Task: estimate the DFT-HSE06 result for MoIrGe (Imma, orthorhombic).
Answer: atomic volume 14.7 Å^3/atom

Q: What does r2SCAN+rVV10 give for Rb2YUSe4 (P2/m, monoclinic)?
A: The atomic volume is 31.2 Å^3/atom.

Q: What does PET-OMat-S (machine-learned potential) give for ZrRuAl2 (Cmcm)?
A: The atomic volume is 17.1 Å^3/atom.

Task: estimate the DFT-HSE06 result for CsRhSe2 (R-3m).
Answer: atomic volume 25.2 Å^3/atom